At the r2SCAN with HSE06 band edges level, a substitutional C impurity at the P site (C_P) in SrGe2P2 [P42mc, No. 105] shows an acceptor ionization energy (0/-) of 0.01 eV and a (0/-) CTL below the CBM of 1.11 eV.
At the r2SCANh level, PdTiO4 [Cmmm, No. 65] shows a volume per atom of 10.4 Å³/atom.